Computed values

Calculations on orthorhombic Ca$_{3}$SeS$_{2}$ (Immm) with r2SCAN yield an electrons per atom (filled shells, Se 4p) of 5.4, a band centre from the valence band top (filled shells, Se 4p) of -1.37 eV, an electrons per atom (filled shells, S 3p) of 5.4 and a band centre from the valence band top (filled shells, S 3p) of -1.61 eV.

Calculations on rhombohedral BaYS$_{2}$ (R$\bar{3}$m) with r²SCAN+rVV10 yield an electrons per atom (filled shells, Ba 5p) of 6.0, a band centre from the Fermi level (filled shells, Ba 5p) of -14.33 eV, an electrons per atom (filled shells, Y 4d) of 2.0, an electrons per atom (filled shells, S 3p) of 5.0 and a band centre from the Fermi level (filled shells, S 3p) of -4.64 eV.

With r2SCAN, we obtain for cubic Ti$_{3}$PSe$_{3}$ (I4$_{1}$32) an electrons per atom (filled shells, Ti 3d) of 2.9, a band centre from the Fermi level (filled shells, Ti 3d) of -2.89 eV, an electrons per atom (filled shells, P 3p) of 3.9, a band centre from the Fermi level (filled shells, P 3p) of -4.46 eV, an electrons per atom (filled shells, Se 4p) of 4.6 and a band centre from the Fermi level (filled shells, Se 4p) of -3.59 eV.

With r2SCAN, we obtain for In10GaSn4 (I4/m) an electrons per atom (filled shells, Ga 4p) of 2.2, a band centre from the Fermi level (filled shells, Ga 4p) of -3.53 eV, an electrons per atom (filled shells, Sn 5s) of 1.4, a band centre from the Fermi level (filled shells, Sn 5s) of -7.23 eV, an electrons per atom (filled shells, Sn 5p) of 2.7 and a band centre from the Fermi level (filled shells, Sn 5p) of -3.17 eV.

With r2SCAN, we obtain for tetragonal HfZnGe (I4/mmm) an electrons per atom (filled shells, Hf 5d) of 3.4, a band centre from the Fermi level (filled shells, Hf 5d) of -3.03 eV, an electrons per atom (filled shells, Zn 3d) of 9.9, a band centre from the Fermi level (filled shells, Zn 3d) of -8.25 eV, an electrons per atom (filled shells, Ge 4s) of 1.4 and a band centre from the Fermi level (filled shells, Ge 4s) of -9.77 eV.

With r²SCAN+rVV10, we obtain for monoclinic C$_{4}$H$_{12}$AgNSe$_{5}$ (Cc) an electrons per atom (filled shells, H 1s) of 0.6, a band centre from the valence band top (filled shells, H 1s) of -6.82 eV, an electrons per atom (filled shells, Se 4p) of 4.2 and a band centre from the valence band top (filled shells, Se 4p) of -2.98 eV.

Calculations on Sc5Ni2Pt (I4/mcm) with r2SCAN yield an electrons per atom (filled shells, Sc 3d) of 1.8, a band centre from the Fermi level (filled shells, Sc 3d) of -1.84 eV, an electrons per atom (filled shells, Ni 3d) of 8.9, a band centre from the Fermi level (filled shells, Ni 3d) of -2.26 eV, an electrons per atom (filled shells, Pt 5d) of 9.0 and a band centre from the Fermi level (filled shells, Pt 5d) of -4.02 eV.

With r²SCAN+U, we obtain for Mn2In2O7 (Fd-3m) an electrons per atom (filled shells, Mn 3d) of 4.7, a band centre from the valence band top (filled shells, Mn 3d) of -3.75 eV, an electrons per atom (filled shells, In 5s) of 0.5, a band centre from the valence band top (filled shells, In 5s) of -5.28 eV, an electrons per atom (filled shells, In 5p) of 0.7 and a band centre from the valence band top (filled shells, In 5p) of -3.64 eV.